When ThAl3 [P63/mmc] is calculated with r2SCAN, the volume of the conventional unit cell (Z = 2) is 169.7 Å³.